Computed values

DFT-r2SCAN run on LaTaN3 (lanthanum tantalum nitride) (C2/m, No. 12) finished: distance to the next valence band = 1.09 eV